## cesium silver ruthenium bromide CsAg<sub>2</sub>RuBr<sub>8</sub> [P-1, No. 2]
r²SCAN+rVV10 results
net moment: 0.00 μB/formula unit

## Tl2Np3SnS8 [R3m]
r²SCAN+rVV10 results
net moment: 0.00 μB/formula unit

## lithium rhodium arsenide Li<sub>2</sub>Rh<sub>3</sub>As [R-3m, No. 166]
r2SCAN results
remark: the magnetic order is undecided
net moment: 0.60 μB/formula unit

## scandium iron zinc germanide Sc<sub>2</sub>FeZn<sub>4</sub>Ge<sub>2</sub> [I4/mmm, No. 139]
LAK results
remark: another spin order may be lower
net moment: 2.15 μB/formula unit

## Ga8As7N [F-43m]
r2SCAN results
net moment: 0.00 μB/formula unit

## cesium zinc selenide Cs<sub>4</sub>ZnSe<sub>4</sub> [P2<sub>1</sub>2<sub>1</sub>2, No. 18]
r²SCAN+rVV10 results
net moment: 0.00 μB/formula unit

## β-tungsten oxide (W<sub>10</sub>O<sub>29</sub>)
rVV10 results
net moment: 0.00 μB/formula unit

## barium chromium zirconium oxide Ba<sub>2</sub>CrZrO<sub>6</sub> [I4/mmm, No. 139]
r²SCAN+U results
net moment: 0.00 μB/formula unit

## SrZnPF [P4/nmm, No. 129]
HSE06 results
net moment: 0.00 μB/formula unit

## calcium gallium arsenide Ca<sub>4</sub>Ga<sub>5</sub>As [P2<sub>1</sub>/m, No. 11]
r2SCAN results
net moment: 0.00 μB/formula unit

## EuZnAsF [P4/nmm]
r2SCAN results
net moment: 0.00 μB/formula unit

## platinum silicide Pt<sub>4</sub>Si [Cmmm, No. 65]
r2SCAN results
net moment: 0.00 μB/formula unit